rhombohedral Ba$_7$Zr(BO$_3$)$_6$ [No. 148]
functional: G0W0 from r²SCAN
computed band gap by G0W0: 6.92 eV